Formula	Theory	Work per unit area to separate the interface into two free surfaces [J/m^2]	Minimum interfacial distance [Å]	Interfacial dipole [eV]
P-3m1 BaMg2P2(0001) on P4mm PbTiO3(100)	r²SCAN+rVV10	1.59	2.05	-0.26